{"compound": "Ba2SrTl3S3Cl3", "space_group": "Cm", "method": "rVV10", "calculated band gap [eV]": 2.44}
{"compound": "Cu2CoSnS4", "space_group": "I-42m, tetragonal", "method": "r²SCAN", "Curie Weiss temperature [K]": -124}
{"compound": "Cs2Se3", "space_group": "Cmc21, orthorhombic", "method": "r2SCAN+rVV10", "net moment [μB/atom]": 0.00}
{"compound": "KPdSn", "space_group": "C2/m, monoclinic", "method": "r²SCAN", "colour CIELAB (L*)": 77, "colour CIELAB (a*)": 0.00, "colour CIELAB (b*)": 4, "colour CIELAB (C*)": 4}